Simulation summary

Q: What does DFT (r2SCAN) give for Li2ZnGeS2Se2 (No. 5)?
A: The ⟨dNN⟩ (Zn site, 4-fold coordination) is 2.420 angstrom.